Calculated properties

Formula, Space group, Functional, Remark, Total magnetic moment [μB per formula unit]
AgMo3O6(PO4)2, P21/m, r2SCAN+U, the magnetic order is undecided, 1.0
PaUO4Cl2, "P2_1/m, #11", r2SCAN+rVV10, the magnetic order is undecided, 1.00
Rb7TlGe7SiTe12, "P1, #1", r2SCAN+rVV10, -, 0.00
CaCu3Si2Ge2O12, "C2/m, #12", B3LYP, another spin order may be lower, 3.0
CoTeO, "P4/nmm, #129", HSE, another spin order may be lower, 2.99
GeSiO4, "P-42_1m, #113", r2SCANh, -, 0.00
VMn2Co, "P4/mmm, #123", r²SCAN, -, 4.93
Ba2La2Nd2Mg3HfTa2O18, P21/c, r²SCAN, 4f moments left out, 0.00
CsCa2PdSbO6, "C2/c, #15", r2SCAN+rVV10, -, 0.00
Sc2Be3C3, "P6_3/mcm, #193", r²SCAN, -, 0.00
Mg3VO4, "P2/c, #13", r²SCAN, -, 0.00
PtNi, P4/nmm, GGA-PBEsol, -, 0.93